Compound & Method & Remark & Result \\
\hline
YPO4(110)/ZnO(11-20) junction & r2SCAN+rVV10 & - & W_sep 0.731 J m⁻²; shortest nearest-neighbour distance across the interface 1.98 Å; interface dipole (ID) 0.391 eV \\
NbIr(101)/YSe(100) junction & r2SCAN+rVV10 & - & W_sep 1.95 J m⁻²; shortest nearest-neighbour distance across the interface 2.89 Å; contact potential difference V_CPD 1.61 eV \\
CdAs2O6(10-11)/YOF(0001) junction & r2SCAN+rVV10 & - & W_sep 0.77 J m⁻²; shortest nearest-neighbour distance across the interface 1.96 Å; interface dipole (ID) 0.62 eV \\
LaNi2(100)/PaN(100) junction & r2SCAN+rVV10 & - & W_sep 2.63 J m⁻²; shortest nearest-neighbour distance across the interface 2.01 Å; contact potential difference V_CPD 0.591 eV \\
Fm-3m Al(110) on P-1 Ca2V2O7(101), fit 3 & r2SCAN+rVV10 & this method failed a lab check: work of separation & W_sep 0.682 J m⁻² \\
Tm(0001)/HoTe(100) junction & r2SCAN+rVV10 & - & W_sep 1.75 J m⁻²; shortest nearest-neighbour distance across the interface 3.06 Å; contact potential difference V_CPD 0.0674 eV \\
hexagonal MoTe2(0001)/CaTe(100) junction & r2SCAN+rVV10 & - & W_sep 0.305 J m⁻²; shortest nearest-neighbour distance across the interface 3.95 Å; interface dipole (ID) 0.104 eV \\
Fm-3m SrS(100) on F-43m CdSe(110), fit 2 & r2SCAN+rVV10 & - & W_sep 0.572 J m⁻²; shortest nearest-neighbour distance across the interface 2.72 Å; interface dipole (ID) -2.04 eV \\
Cr2O3(0001)/cubic CdS(111)B junction, lattice match 2 & r2SCAN+rVV10 & - & W_sep 1.07 J m⁻²; shortest nearest-neighbour distance across the interface 2.21 Å; interface dipole (ID) -0.390 eV \\
Sc2C(10-10)/Bi4Ge3O12(110) junction & r2SCAN+rVV10 & this method failed a lab check: work of separation & W_sep 4.25 J m⁻² \\
cubic ZrO2(111)/InBr(111) junction & r2SCAN+rVV10 & - & W_sep 0.50 J m⁻²; shortest nearest-neighbour distance across the interface 2.27 Å; interface dipole (ID) -0.08 eV \\
P6/mmm YGa2(10-11) on P42/mnm SnO2(100) & r2SCAN+rVV10 & this method failed a lab check: work of separation & W_sep 2.31 J m⁻² \\
CaNb2O6(010)/BeSe(110) junction & r2SCAN+rVV10 & - & W_sep 0.96 J m⁻²; shortest nearest-neighbour distance across the interface 1.59 Å; interface dipole (ID) -1.32 eV \\
Ba2PdF6(100)/orthorhombic BaTiO3(100) junction & r2SCAN+rVV10 & - & W_sep 1.56 J m⁻²; shortest nearest-neighbour distance across the interface 1.94 Å; interface dipole (ID) -0.467 eV \\
Fm-3m HfN(100) on P-3m1 TiSe2(0001) & r2SCAN+rVV10 & - & W_sep 2.15 J m⁻²; shortest nearest-neighbour distance across the interface 2.70 Å; contact potential difference V_CPD -3.16 eV \\
Pd(111) on Sc2Si2O7(111) (thortveitite structure) & r2SCAN+rVV10 & this method failed a lab check: a work of adhesion's change between two substrates & W_sep 0.96 J m⁻²; effective work of adhesion min(W_sep, 2γ_metal) 0.96 J m⁻²; contact angle (CA) 120 ° \\
hexagonal MoTe2(0001)/RbPrSe2(10-14) junction & r2SCAN+rVV10 & - & W_sep 0.326 J m⁻²; shortest nearest-neighbour distance across the interface 3.69 Å; interface dipole (ID) 0.255 eV \\
Al3Sc(111) on LiF(001) (rock salt structure) & r2SCAN+rVV10 & this method failed a lab check: a work of adhesion's change between two substrates & W_sep 0.34 J m⁻²; effective work of adhesion min(W_sep, 2γ_metal) 0.34 J m⁻²; contact angle (CA) 141 ° \\
Li(110)/MgAl2Se4(0001) junction & r2SCAN+rVV10 & this method failed a lab check: work of separation & W_sep 0.28 J m⁻² \\
Os(0001)/rock salt-structured CaO(001) interface & r2SCAN+rVV10 & this method failed a lab check: a work of adhesion's change between two substrates & W_sep 1.02 J m⁻²; effective work of adhesion min(W_sep, 2γ_metal) 1.02 J m⁻²; contact angle (CA) 136 ° \\
Fm-3m Pd(110) on F-43m ThNiSn(110) & r2SCAN+rVV10 & this method failed a lab check: work of separation & W_sep 3.91 J m⁻² \\
Ag(100)/NdSe(100) junction & r2SCAN+rVV10 & - & W_sep 1.37 J m⁻²; shortest nearest-neighbour distance across the interface 3.29 Å; contact potential difference V_CPD 1.73 eV \\
ZnSe(110)/cubic ZnS(110) junction & r2SCAN+rVV10 & - & W_sep 1.25 J m⁻²; shortest nearest-neighbour distance across the interface 2.31 Å; interface dipole (ID) 0.0470 eV \\
I4/mmm MoSi2(101) on R-3m B6O(10-11) & r2SCAN+rVV10 & this method failed a lab check: work of separation & W_sep 3.22 J m⁻² \\